Calculated properties

Y2WMoSi2C [Cm] | LDA | density of states within about 0.2 eV of the Fermi level 0.275 states/eV per atom
MgSc3Au2 [P4/mmm] | r2SCAN | density of states within about 0.2 eV of the Fermi level 0.740 states/eV per atom
V10Mn(1 0 0) slab [C2/m], 6.9 Å film | r2SCAN | density of states within about 0.2 eV of the Fermi level 1.249 states/eV per atom
tungsten mononitride (WN) [P6_3mc], started as wurtzite | PBEsol | density of states within about 0.2 eV of the Fermi level 0.689 states/eV per atom | mean Fermi velocity 3.961 10⁵ m/s | energy relative to the P63mc structure 176.3 meV/atom
Ta2RhRu [P4/mmm], on the lattice of Ta2RhCo | r2SCAN | density of states within about 0.2 eV of the Fermi level 0.877 states/eV per atom | mean Fermi velocity 4.536 10⁵ m/s | Drude plasma energy (mean over directions) 7.037 eV | Drude plasma energy (in the basal plane) 7.550 eV | Drude plasma energy (along c) 5.878 eV | resistivity times mean free path, ρλ (mean over directions) 6.096 10⁻¹⁶ Ω m²
Ru2CoSi [F-43m], on the lattice of Fe2CoSi | HSEsol | density of states within about 0.2 eV of the Fermi level 0.357 states/eV per atom | spin polarisation near the Fermi level 0.68 % | largest spin moment on one atom 1.757 μB
L12 yttrium trialuminide [Pm-3m] | LDA | density of states within about 0.2 eV of the Fermi level 0.293 states/eV per atom | mean Fermi velocity 8.323 10⁵ m/s
GaAl4As3N2 [R3m] | PBEsol | density of states within about 0.2 eV of the Fermi level 0.103 states/eV per atom | shear modulus (Hill average) 35.57 GPa | Young's modulus (Hill average) 94.26 GPa | elastic constant C11 127.7 GPa | elastic constant C12 69.76 GPa | elastic constant C13 53.87 GPa
chromium(II) oxide (CrO) [P-62m] | LAK (remark: not the ground state) | density of states within about 0.2 eV of the Fermi level 0.548 states/eV per atom | spin polarisation near the Fermi level 84.49 % | largest spin moment on one atom 3.642 μB
TaTiMoS6 [P3m1] | rVV10 | density of states within about 0.2 eV of the Fermi level 0.465 states/eV per atom
MgAgZn2(1 0 0) slab [I-4m2], 8.2 Å film | r²SCAN+D3(BJ) | density of states within about 0.2 eV of the Fermi level 0.322 states/eV per atom
Sr4Hg5La [P4/mmm] | HSE06 | density of states within about 0.2 eV of the Fermi level 0.641 states/eV per atom
Ni4CuAl3(1 1 0) slab [P4/mmm], 10.2 Å film | PBEsol | density of states within about 0.2 eV of the Fermi level 0.542 states/eV per atom
Hf3Zr3PtCu [R3] | HSE06 | density of states within about 0.2 eV of the Fermi level 0.729 states/eV per atom
Mn2Au4Ag3 [C2/m] | PBEsol | density of states within about 0.2 eV of the Fermi level 0.323 states/eV per atom | spin polarisation near the Fermi level -12.22 % | largest spin moment on one atom 4.031 μB
FeRuPt4Ni4 [P4mm] | HSE12s | density of states within about 0.2 eV of the Fermi level 0.310 states/eV per atom | spin polarisation near the Fermi level -32.51 % | largest spin moment on one atom 3.619 μB